r2SCAN run on La6RhPd3 (space group P21/c, no. 14) finished: energy above hull (E_hull) = 60 meV atom⁻¹, cohesive energy = 4.77 eV per atom, density of states at the Fermi level = 0.87 per eV per atom, bare Sommerfeld coefficient = 20.5 mJ/(mol K²), ρ_calc = 6.92 g/cm³
r2SCAN run on Sc3Au2In2 (space group Cmmm, no. 65) finished: energy above hull (E_hull) = 87 meV atom⁻¹, cohesive energy = 4.06 eV per atom, density of states at the Fermi level = 0.52 per eV per atom, bare Sommerfeld coefficient = 8.68 mJ/(mol K²), ρ_calc = 8.58 g/cm³, formation enthalpy with spin-orbit coupling = -0.693 eV per atom
r2SCAN run on VCrRu (space group P4/nmm, no. 129) finished: energy above hull (E_hull) = 98 meV atom⁻¹, cohesive energy = 4.94 eV per atom, density of states at the Fermi level = 0.54 per eV per atom, bare Sommerfeld coefficient = 3.84 mJ/(mol K²), ρ_calc = 8.57 g/cm³
r2SCAN run on YScZr2P4 (space group P2/m, no. 10) finished: energy above hull (E_hull) = 26 meV atom⁻¹, cohesive energy = 5.78 eV per atom, density of states at the Fermi level = 0.40 per eV per atom, bare Sommerfeld coefficient = 7.44 mJ/(mol K²), ρ_calc = 4.68 g/cm³
r2SCAN run on Sr2Pd2Ge3 (space group Cmcm, no. 63) finished: energy above hull (E_hull) = 95 meV atom⁻¹, cohesive energy = 4.01 eV per atom, density of states at the Fermi level = 0.43 per eV per atom, bare Sommerfeld coefficient = 7.07 mJ/(mol K²), ρ_calc = 6.68 g/cm³
r2SCAN run on La2Ni4PtSb3 (space group P-4m2) finished: energy above hull (E_hull) = 51 meV atom⁻¹, cohesive energy = 4.70 eV per atom, density of states at the Fermi level = 0.69 per eV per atom, bare Sommerfeld coefficient = 16.2 mJ/(mol K²), ρ_calc = 9.17 g/cm³, formation enthalpy with spin-orbit coupling = -0.714 eV per atom
r2SCAN run on Y2AgAu3Zn4 (space group P-4m2) finished: energy above hull (E_hull) = 45 meV atom⁻¹, cohesive energy = 3.23 eV per atom, density of states at the Fermi level = 0.46 per eV per atom, bare Sommerfeld coefficient = 10.8 mJ/(mol K²), ρ_calc = 9.83 g/cm³, formation enthalpy with spin-orbit coupling = -0.526 eV per atom
r2SCAN run on Na2TaVSe4 (space group P-6m2, no. 187) finished: energy above hull (E_hull) = 49 meV atom⁻¹, cohesive energy = 4.20 eV per atom, density of states at the Fermi level = 0.17 per eV per atom, bare Sommerfeld coefficient = 3.28 mJ/(mol K²), ρ_calc = 6.10 g/cm³, formation enthalpy with spin-orbit coupling = -1.085 eV per atom
r2SCAN run on Sc3Ni4Sn4 (space group Immm, no. 71) finished: energy above hull (E_hull) = 152 meV atom⁻¹, cohesive energy = 4.40 eV per atom, density of states at the Fermi level = 0.57 per eV per atom, bare Sommerfeld coefficient = 14.9 mJ/(mol K²), ρ_calc = 7.08 g/cm³, formation enthalpy with spin-orbit coupling = -0.425 eV per atom
r2SCAN run on MnZn6 (space group Fm-3m, no. 225) finished: energy above hull (E_hull) = 19 meV atom⁻¹, cohesive energy = 1.76 eV per atom, density of states at the Fermi level = 0.19 per eV per atom, bare Sommerfeld coefficient = 3.08 mJ/(mol K²), ρ_calc = 7.06 g/cm³
r2SCAN+rVV10 run on K2BeVSe4 (space group Fddd, no. 70) finished: energy above hull (E_hull) = 54 meV atom⁻¹, cohesive energy = 3.79 eV per atom, density of states at the Fermi level = 0.31 per eV per atom, bare Sommerfeld coefficient = 5.84 mJ/(mol K²), ρ_calc = 3.51 g/cm³
r2SCAN run on Lu2Co2Pb (space group Cmmm, no. 65) finished: energy above hull (E_hull) = 24 meV atom⁻¹, cohesive energy = 4.53 eV per atom, density of states at the Fermi level = 0.26 per eV per atom, bare Sommerfeld coefficient = 3.00 mJ/(mol K²), ρ_calc = 11.11 g/cm³, formation enthalpy with spin-orbit coupling = -0.357 eV per atom
r2SCAN run on Ca2Ir4ZnSi3 (space group P-4m2) finished: energy above hull (E_hull) = 24 meV atom⁻¹, cohesive energy = 5.69 eV per atom, density of states at the Fermi level = 0.31 per eV per atom, bare Sommerfeld coefficient = 7.2 mJ/(mol K²), ρ_calc = 9.83 g/cm³, formation enthalpy with spin-orbit coupling = -0.861 eV per atom
r2SCAN run on Au6InGe2 (space group C2/m, no. 12) finished: energy above hull (E_hull) = 77 meV atom⁻¹, cohesive energy = 3.40 eV per atom, density of states at the Fermi level = 0.29 per eV per atom, bare Sommerfeld coefficient = 6.03 mJ/(mol K²), ρ_calc = 13.45 g/cm³, formation enthalpy with spin-orbit coupling = 0.010 eV per atom
r2SCAN run on HfTi3Al3 (space group P63/m) finished: energy above hull (E_hull) = 64 meV atom⁻¹, cohesive energy = 4.82 eV per atom, density of states at the Fermi level = 0.48 per eV per atom, bare Sommerfeld coefficient = 7.91 mJ/(mol K²), ρ_calc = 5.64 g/cm³, formation enthalpy with spin-orbit coupling = -0.365 eV per atom
r2SCAN run on Ba3AuIn (space group Fmmm, no. 69) finished: energy above hull (E_hull) = 7 meV atom⁻¹, cohesive energy = 2.96 eV per atom, density of states at the Fermi level = 0.72 per eV per atom, bare Sommerfeld coefficient = 8.45 mJ/(mol K²), ρ_calc = 6.28 g/cm³, formation enthalpy with spin-orbit coupling = -0.574 eV per atom
r2SCAN run on MnAl6Si2 (space group P-62m) finished: energy above hull (E_hull) = 142 meV atom⁻¹, cohesive energy = 3.76 eV per atom, density of states at the Fermi level = 0.28 per eV per atom, bare Sommerfeld coefficient = 5.94 mJ/(mol K²), ρ_calc = 3.27 g/cm³
r2SCAN run on FeNi6Pd (space group P-6m2) finished: energy above hull (E_hull) = 81 meV atom⁻¹, cohesive energy = 4.58 eV per atom, density of states at the Fermi level = 1.26 per eV per atom, bare Sommerfeld coefficient = 23.84 mJ/(mol K²), ρ_calc = 9.43 g/cm³
r2SCAN run on YNiRuP2 (space group I-4m2, no. 119) finished: energy above hull (E_hull) = 96 meV atom⁻¹, cohesive energy = 5.39 eV per atom, density of states at the Fermi level = 0.54 per eV per atom, bare Sommerfeld coefficient = 6.30 mJ/(mol K²), ρ_calc = 6.99 g/cm³
r2SCAN run on Cr5Te6 (space group P-31c, no. 163) finished: energy above hull (E_hull) = 3 meV atom⁻¹, cohesive energy = 3.26 eV per atom, density of states at the Fermi level = 0.39 per eV per atom, bare Sommerfeld coefficient = 10.0 mJ/(mol K²), ρ_calc = 6.28 g/cm³, formation enthalpy with spin-orbit coupling = -0.430 eV per atom
r2SCAN run on Pd2InSn (space group Imma, no. 74) finished: energy above hull (E_hull) = 69 meV atom⁻¹, cohesive energy = 3.93 eV per atom, density of states at the Fermi level = 0.28 per eV per atom, bare Sommerfeld coefficient = 2.60 mJ/(mol K²), ρ_calc = 9.91 g/cm³, formation enthalpy with spin-orbit coupling = -0.464 eV per atom
r2SCAN+rVV10 run on Ag3Br3F (space group Cmcm, no. 63) finished: energy above hull (E_hull) = 15 meV atom⁻¹, cohesive energy = 2.72 eV per atom, density of states at the Fermi level = 0.49 per eV per atom, bare Sommerfeld coefficient = 8.12 mJ/(mol K²), ρ_calc = 6.09 g/cm³
r2SCAN run on Pd7Ge2Te (space group I4/mmm, no. 139) finished: energy above hull (E_hull) = 51 meV atom⁻¹, cohesive energy = 4.26 eV per atom, density of states at the Fermi level = 0.33 per eV per atom, bare Sommerfeld coefficient = 7.8 mJ/(mol K²), ρ_calc = 10.22 g/cm³, formation enthalpy with spin-orbit coupling = -0.384 eV per atom
r2SCAN run on Fe3Rh5 (space group Cmmm, no. 65) finished: energy above hull (E_hull) = 62 meV atom⁻¹, cohesive energy = 5.27 eV per atom, density of states at the Fermi level = 0.65 per eV per atom, bare Sommerfeld coefficient = 12.24 mJ/(mol K²), ρ_calc = 10.47 g/cm³
r2SCAN run on Ca2ScPd4Sn3 (space group P-4m2) finished: energy above hull (E_hull) = 92 meV atom⁻¹, cohesive energy = 4.21 eV per atom, density of states at the Fermi level = 0.46 per eV per atom, bare Sommerfeld coefficient = 10.8 mJ/(mol K²), ρ_calc = 6.79 g/cm³, formation enthalpy with spin-orbit coupling = -0.765 eV per atom
r2SCAN run on YRhPdZn (space group F-43m) finished: energy above hull (E_hull) = 71 meV atom⁻¹, cohesive energy = 4.48 eV per atom, density of states at the Fermi level = 0.54 per eV per atom, bare Sommerfeld coefficient = 5.04 mJ/(mol K²), ρ_calc = 8.89 g/cm³
r2SCAN run on Ru5PtAl6 (space group Immm, no. 71) finished: energy above hull (E_hull) = 4 meV atom⁻¹, cohesive energy = 5.73 eV per atom, density of states at the Fermi level = 0.64 per eV per atom, bare Sommerfeld coefficient = 18.0 mJ/(mol K²), ρ_calc = 8.94 g/cm³, formation enthalpy with spin-orbit coupling = -0.831 eV per atom
r2SCAN run on FeCoNiIr (space group Pmmm, no. 47) finished: energy above hull (E_hull) = 45 meV atom⁻¹, cohesive energy = 5.37 eV per atom, density of states at the Fermi level = 0.81 per eV per atom, bare Sommerfeld coefficient = 7.68 mJ/(mol K²), ρ_calc = 12.57 g/cm³, formation enthalpy with spin-orbit coupling = -0.080 eV per atom
r2SCAN run on CeNiAs2 (space group I4/mmm) finished: energy above hull (E_hull) = 47 meV atom⁻¹, cohesive energy = 4.57 eV per atom, density of states at the Fermi level = 1.00 per eV per atom, bare Sommerfeld coefficient = 9.48 mJ/(mol K²), ρ_calc = 7.49 g/cm³
r2SCAN run on RhGa2Ge (space group Cmcm, no. 63) finished: energy above hull (E_hull) = 138 meV atom⁻¹, cohesive energy = 4.05 eV per atom, density of states at the Fermi level = 0.20 per eV per atom, bare Sommerfeld coefficient = 1.88 mJ/(mol K²), ρ_calc = 8.14 g/cm³
r2SCAN run on Mn2CoB2 (space group Cmmm, no. 65) finished: energy above hull (E_hull) = 39 meV atom⁻¹, cohesive energy = 5.09 eV per atom, density of states at the Fermi level = 0.34 per eV per atom, bare Sommerfeld coefficient = 4.05 mJ/(mol K²), ρ_calc = 6.89 g/cm³
r2SCAN run on Sc2ZrSnC (space group P4/mmm) finished: energy above hull (E_hull) = 57 meV atom⁻¹, cohesive energy = 5.73 eV per atom, density of states at the Fermi level = 0.52 per eV per atom, bare Sommerfeld coefficient = 6.10 mJ/(mol K²), ρ_calc = 5.57 g/cm³, formation enthalpy with spin-orbit coupling = -0.805 eV per atom